| Formula | Space group | Theory | Result |
|---|---|---|---|
| In8As7P | No. 216 | r2SCAN+rVV10 | n(In 5s) per atom summed over filled states 1.0; indium 5s band centre (filled states only, valence band top at zero) -5.90 eV; n(In 5p) per atom summed over filled states 1.7; n(As 4s) per atom summed over filled states 1.5; arsenic 4s band centre (filled states only, valence band top at zero) -10.62 eV; n(As 4p) per atom summed over filled states 3.8 |
| Rb3Er(PO4)2 | No. 164 | DFT-r2SCAN | n(Rb 4p) per atom summed over filled states 6.0; rubidium 4p band centre (filled states only, valence band top at zero) -9.05 eV; n(Er 5d) per atom summed over filled states 1.3; erbium 5d band centre (filled states only, valence band top at zero) -3.73 eV; n(P 3p) per atom summed over filled states 1.1; phosphorus 3p band centre (filled states only, valence band top at zero) -4.68 eV |